r2SCAN+rVV10 gives MnSn3Se4 (space group Cmmm, orthorhombic) an average volume per atom of 25 A^3/atom.
PBEsol + SOC predicts that Nb3Au2 (space group I4/mmm) has a resistivity ρ at 300 K of 28 uOhm cm.
r2SCAN gives AuSbF6 (space group Fm-3m, cubic) a calculated lowest direct bandgap of 0.79 eV and a calculated band gap with SOC of 0.45 eV.
r2SCAN predicts that YTaSn (space group P4/nmm, tetragonal) has a mean Bader effective charge QB of Y of 1.53 e, a mean Bader effective charge QB of Ta of 0.24 e and a mean Bader effective charge QB of Sn of -1.77 e.
r2SCAN gives Ca2ZnIn (space group P4/mmm) a ρλ along the worst axis of 26.0 ×10⁻¹⁶ Ω m².
PBEsol gives BaSi6N8O (space group Imm2) (at 9 GPa) (remark: without LO-TO splitting) a highest optical phonon frequency at Γ of 1161 cm⁻¹.
r2SCAN+U gives LaCrTeO6 (space group P-31c, trigonal) an average volume per atom of 13 A^3/atom.
PBEsol predicts that RaAuSeF (space group P4/nmm) (-0.5% biaxial strain in the (110) plane) has a strain energy per atom of 0.188 meV/atom and an average in-plane normal stress (+ tensile, − compressive) of -0.273 GPa.
r2SCAN predicts that CsNa3(NO3)4 (space group R32) has a me* in the ab plane of 2.4 m0 and an effective mass of electrons along the crystallographic c axis of 4.5 m0.
HSE06+D3 gives filled skutterudite CeFe4P12 (space group Im-3, cubic) an average volume per atom of 13 A^3/atom.
r2SCAN predicts that LaScSn (space group P4/nmm, tetragonal) has a DOS(EF) of 0.61 per eV per atom.
r2SCAN+rVV10 predicts that P63/mmc MnAs(10-10) on P-43m Cu3TaS4(110) (remark: this method failed a lab check: work of separation) has a work of separation of 0.80 J/m².
r2SCAN predicts that Nb6FeIr (space group Pm-3, cubic) (remark: metallic, and in good metals electrons carry most of the heat) has a B/G ratio of 2.26, a longitudinal wave velocity of 5.71 km s⁻¹, a transverse elastic wave velocity vt of 3.01 km s⁻¹, a Debye sound velocity vD of 3.37 km s⁻¹, a Debye temperature of 391 K and an amorphous limit of the lattice thermal conductivity of 0.99 W/(m K).
r2SCAN gives Li3OBr (space group P63/mmc, hexagonal) a formation energy of -1.8 eV per atom.
r2SCAN predicts that Hf2Mo (space group I4/mmm, tetragonal) has an imaginary dielectric function ε2 (interband only) at 3 eV of 19 and an imaginary dielectric function ε2 (interband only) at 5 eV of 11.
r2SCAN predicts that CaFe2Ge2 (space group C2/m, monoclinic) has an elastic tensor component C44 of 60.1 GPa, an elastic tensor component C55 of 60.5 GPa, an elastic tensor component C66 of 60.2 GPa, an elastic tensor component C15 of -11.8 GPa, an elastic tensor component C25 of 2.4 GPa and an elastic tensor component C35 of 10.4 GPa.
r2SCAN gives CaScCu2Ga2 (space group P-3m1, trigonal) an intraband plasma frequency of 4.48 eV, a √⟨v_F²⟩ of 6.25 ×10⁵ m/s, a product of resistivity and mean free path of 15.9 ×10⁻¹⁶ Ω m², a lowest plasma frequency ωp of 3.73 eV, a highest plasma frequency ωp in any direction of 4.81 eV and a ρλ product along the best axis of 14.3 ×10⁻¹⁶ Ω m².
r2SCAN+rVV10 gives LiGaSnSe4 (space group I-4, tetragonal) a hole eff. mass (ab plane) of 1.3 m0 and a m*h,∥c of 1.2 m0.
HSE06 predicts that Rb2SrAs2O7 (space group C2/c, monoclinic) has a calculated lowest direct bandgap of 5.58 eV and a calculated band gap with SOC of 5.58 eV.
PBEsol gives RbCoF6 (space group R-3m, rhombohedral) (remark: without LO-TO splitting) a highest optical phonon frequency at Γ of 658 cm⁻¹.
r2SCAN gives LaSc2Mg (space group Immm) a K0 of 40 GPa.
r2SCAN+U predicts that Sr2LaCoMnO7 (space group Cm, monoclinic) (remark: may be too low, without LO-TO splitting) has an upper limit of the phonon spectrum of 671 cm⁻¹.
PET-MAD-S 1.6 (machine-learned potential) predicts that Hf3Pd2Sn3 (space group P-62m) has an average volume per atom of 20 A^3/atom.
OFR2 gives TiNbPtAl3 (space group Amm2, orthorhombic) an average volume per atom of 15 A^3/atom.